CsSnBrCl$_2$ perovskite (P4/mmm) | r2SCAN+rVV10 | total spin moment 0.00 μB per formula unit
NdBi (Fm-3m) | r2SCAN+rVV10 (remark: 4f moments left out) | total spin moment 0.00 μB per formula unit
CaPb3S4 (Pm-3m) | r2SCAN | total spin moment 0.00 μB per formula unit
orthorhombic La$_6$Ga$_2$Ge (Immm) | r2SCAN | total spin moment 0.47 μB per formula unit
Cu3O4 (Fd-3m) | PBE (remark: other calculations of this phase find no net moment) | total spin moment 2.33 μB per formula unit
hexagonal LiEuBi (P6$_3$/mmc) | r2SCAN (remark: another spin order may be lower) | total spin moment 7.00 μB per formula unit
hexagonal Hf$_3$Rh$_3$Ge$_2$Sb (P$\bar{6}$2m) | r2SCAN | total spin moment 0.00 μB per formula unit
trigonal Rb$_2$Sr$_2$Ca$_5$ (P$\bar{3}$m1) | r2SCAN+rVV10 | total spin moment 0.00 μB per formula unit
monoclinic VMnFe$_4$ (P2/c) | r2SCAN | total spin moment 11.18 μB per formula unit
tetragonal BaSrCu$_2$O$_4$ (I4/mmm) | PBE | total spin moment 0.00 μB per formula unit
Rb2CdGeTe4 (Fddd) | r2SCAN+rVV10 | total spin moment 0.00 μB per formula unit
hexagonal Au$_4$In$_3$Sn$_2$ (P6$_3$/mmc) | r2SCAN | total spin moment 0.00 μB per formula unit
orthorhombic Lu$_6$NiPdSn (Immm) | r2SCAN | total spin moment 0.00 μB per formula unit
orthorhombic RbNbO$_2$ (Pma2) | r2SCAN+rVV10 | total spin moment 0.00 μB per formula unit
monoclinic Li$_3$ZnAl$_2$ (P2$_1$/m) | r2SCAN | total spin moment 0.00 μB per formula unit
monoclinic HgSi$_2$O$_5$ (P2$_1$/c) | r2SCANh | total spin moment 0.00 μB per formula unit